DFT results

- Mg2Hg4Se5Te (P3m1), on the lattice of Mg2Cd4Se5Te: HISS calculated minimum direct energy gap 0.386 eV
- Ag2AsOF5 (Imm2, no. 44), (001) plane strained biaxially by +2%, remaining dimensions unchanged: PBEsol+D3 calculated minimum direct energy gap 1.507 eV
- Hf2ZrTiSe8 (C2/m, no. 12), isolated sheet, number of layers: 3: r²SCAN+D3(BJ) calculated minimum direct energy gap 0.417 eV
- Mg2Zn2S3Te (Amm2, no. 38): DFT (PBEsol) calculated minimum direct energy gap 0.950 eV
- Mg2V2O7 (C2/m, no. 12): DFT (PBEsol) calculated minimum direct energy gap 2.686 eV
- Zn4HgSeTe4 (P1), +1.6% biaxial strain in the (001) plane: r²SCAN0 calculated minimum direct energy gap 2.333 eV
- BaY2O4 (Cmcm, no. 63), in the unit cell of BaLa2O4: GW (G0W0@r²SCAN) calculated minimum direct energy gap 4.746 eV
- C6H5PO3 (P2_1/m, no. 11), at 1 GPa: r²SCAN0 calculated minimum direct energy gap 4.432 eV
- PbTi2O5 (Pmmn, no. 59): DFT (PBEsol) calculated minimum direct energy gap 2.496 eV
- C3H20N4O10 (Fmm2, no. 42): DD-r²SCANH calculated minimum direct energy gap 9.364 eV
- CaTlInPbBr6 (R3, no. 146): HSE06 hybrid DFT calculated minimum direct energy gap 3.936 eV, orientationally averaged effective hole mass (harmonic average) 4.932 mₑ
- MgLaLuO4 (Aem2): AM05 calculated minimum direct energy gap 3.987 eV